{"formula": "MgAl2Se4", "sg": "I-42m", "xc": "r2SCAN and r2SCAN+rVV10", "refractive index n_⊥ for polarisation normal to c": 2.262, "refractive index for polarisation parallel to the c-axis": 2.189}
{"formula": "(100)-oriented Ag2HgGeTe2S2 surface", "sg": "C2, no. 5", "case": "Ag termination above Te, from the bulk band edges", "xc": "HSE", "E_vac − E_CBM [eV]": 4.35}
{"formula": "Ag2PdF4", "sg": "I4/mmm", "xc": "r²SCAN", "E_hull [meV/atom]": 39, "cohesion energy [eV per atom]": 3.16, "calculated density [g/cc]": 6.30}
{"formula": "Ba2TeO5", "sg": "Pnma, no. 62", "xc": "HSE", "calculated minimum direct band gap [eV]": 3.74}